Calculated properties

compound & symmetry & case & method & remark & result & measured \\
\hline
cubic manganese ruthenium phosphide (MnRu$_{2}$P) & Fm$\bar{3}$m & - & DFT-r2SCAN & - & maximum local magnetic moment 3.47 Bohr magnetons; μ$_{0M}$ 0.92 T; absolute DOS spin polarization at E$_{F}$ 94 %; FM stabilisation energy against the most favourable competing order 5 meV per magnetic atom & - \\
rhombohedral ZnSiO$_{3}$ & R32 & - & PBE+D3(BJ) & doubtful: it includes the strain energy of another functional's geometry & heat of formation -2.05 eV atom⁻¹ & ZnSiO3 (phase not stated): formation enthalpy = -1262 kJ/mol \\
cubic ordered LaAs$_{0.75}$P$_{0.25}$ & Pm$\bar{3}$m & - & DFT (LDA) & - & speed of sound (shear waves, polycrystal) 2.699 km/s; θ$_{D}$ from the mean sound velocity 295.8 K & - \\
tetragonal ThNi$_{2}$B$_{2}$C & I4/mmm & - & DFT-r2SCAN & - & heat of formation -0.51 eV atom⁻¹ & - \\
trigonal ordered In$_{0.5}$Al$_{0.5}$P$_{0.5}$Sb$_{0.5}$ & P3m1 & - & PET-OMAD-S (machine-learned potential) & without LO-TO splitting & highest-frequency Γ mode without LO–TO splitting 400 cm⁻¹ & - \\
tetragonal TaMo$_{3}$ intermetallic & P4/mmm & - & DFT-PBEsol & - & heat of formation -0.12 eV atom⁻¹ & - \\
graphite (C) & P6$_{3}$/mmc & 2D sheet, 1 monolayer & rev-vdW-DF2 & - & cleavage energy E$_{cl}$ 0.37 J/m² & - \\
450 °C-annealed ZnTe with a ZnSe content of 40% and nitrogen doping of 10^20 cm⁻³ (growth conditions: 500 °C, anion share 0, 10^0 bar hydrogen) & - & - & r2SCAN & - & log10 p (cm^-3) 19.97; log₁₀ solid solubility (cm⁻³) 18.57; supersaturation Δμ 0.221 eV & - \\
anhydrite II (CaSO$_{4}$) & - & (100) slab, 3.5 Å thin film & DFT-PBEsol & - & surface electron affinity (EA) 1.96 eV & - \\
HfOSe & P4/nmm & - & DFT-r2SCAN & - & net magnetization 0.00 μB/atom & - \\
orthorhombic iron fluoride (FeF$_{2}$) & Pbca & - & DFT-PBE & - & ρ$_{calc}$ 4.47 g/cm3; E$_{hull}$ (compound itself excluded from the hull) 96 meV per atom; cohesive energy 4.27 eV atom⁻¹ & FeF2 (P42/mnm): cohesive energy = 4.29 eV per atom (heats of formation); FeF2 (rutile, P42/mnm): density = 4.28 g/cm³ \\
tetragonal sodium platinum hydride (Na$_{2}$PtH$_{4}$) & I4/mmm & +1% equibiaxial strain in (001) & DFT-HSE06 & - & calculated direct band gap 3.265 eV & - \\
hexagonal Sr$_{3}$BiCuSnTe$_{6}$ & P6$_{3}$ & - & DFT-r2SCAN & - & net magnetization 0.00 μB/atom & - \\
ScAuGe & P63mc & - & DFT-r2SCAN & - & bulk modulus B$_{0}$ 112 GPa & - \\
tetragonal Mn$_{4}$GeSe$_{2}$ & I4/mmm & - & DFT-r2SCAN & - & heat of formation -0.57 eV atom⁻¹ & - \\
trigonal Ti$_{3}$Cd$_{2}$ intermetallic & P$\bar{3}$m1 & - & the learned potential PET-MAD, at its own relaxed structure and not DFT's & - & volume after relaxation with a machine learning potential 18.67 Å3/atom; E$_{f}$ (MLIP energies, MLIP-relaxed geometries) 0.016 eV atom⁻¹; ML-potential decomposition energy (negative if stable, all structures relaxed with the same potential) 108 meV per atom & - \\